α-PbO2-type zinc(II) fluoride
functional: HSE06
calculated band gap: 6.27 eV
experiment: ZnF2 (P42/mnm): band gap = 7.0 eV

Sc2Ir12Si7 (space group P-6)
functional: r²SCAN
mean Bader basin volume (Sc): 10.8 Å³
mean Bader basin volume (Ir): 19.1 Å³
mean Bader basin volume (Si): 7.9 Å³